Simulation summary

Crystal  Space group  System  Functional  Result
Ca2Ni2Zn  Immm, No. 71  -  DFT-r2SCAN  electrical resistivity due to phonon scattering at 300 K in the direction of highest conductivity (r²SCAN plus any spin-orbit coupling correction) 12.39 μΩ·cm
ScTiB4  P6/mmm  spin-orbit: if heavy  DFT-r2SCAN  electrical resistivity due to phonon scattering at 300 K in the direction of highest conductivity (r²SCAN plus any spin-orbit coupling correction) 6.78 μΩ·cm; ρ_max/ρ_min over directions (r2SCAN, SOC-corrected where applicable) 1.17; ρph(77 K) from Ziman's formula (r2SCAN, with any SOC correction) 0.16 μΩ·cm; temperature coefficient of the phonon-limited resistivity at 300 K 0.561 % per K; Drude momentum relaxation time of electrons at 300 K in r2SCAN, with any spin-orbit coupling correction included 24.2 fs; Drude plasma energy at the r2SCAN level, with any correction for the spin-orbit interaction 5.33 eV